First-principles data

1. BaPdS2O6 (space group C2/c): r²SCAN E_form -1.6 eV/atom
2. Rb2CeBr8 (space group C2/m): r2SCAN+rVV10 E_form -1.5 eV/atom
3. S2Se4Zr3 (space group #146): rVV10 E_form -1.4 eV/atom
4. Hf2Si2Zr (space group #127): r²SCAN E_form -0.9 eV/atom
5. ordered Ta0.9375Nb0.0625 (space group #65): r²SCAN E_form 0.0 eV/atom
6. As4Ga6InSb3 (space group #160): WC (remark: doubtful: it includes the strain energy of another functional's geometry) E_form -0.2 eV/atom
7. F2FeO4PSr (space group #14): r2SCAN+U E_form -2.9 eV/atom
8. Nb5Si2 (space group C2/m): r²SCAN E_form -0.3 eV/atom